Compound & Symmetry & Functional & Remark & Result \\
\hline
molybdic oxide & Pmc2₁ & r2SCAN+rVV10 & - & total spin moment 0.00 μB/formula unit \\
Tl2HgTe2 & Pbam & r2SCANh & - & magnetic moment 0.00 μB/formula unit \\
Ti₂CuGa₅ & P4/mmm & r2SCAN & - & total spin moment per formula unit 0.00 μB \\
Cr3Ir & Pm-3n & MS2 & in its own antiferromagnetic order & magnetic moment 0.00 μB per formula unit \\